Computed values

BiZr<sub>6</sub>Ti (space group P-3) by GGA-PBEsol → unit-cell volume (24 atoms) 520.6 Å³, volume per atom 21.69 Å³
In3GaSe4 (space group R3m) by rVV10 → unit-cell volume (hexagonal axes) 704.9 Å³, number of atoms in the cell 24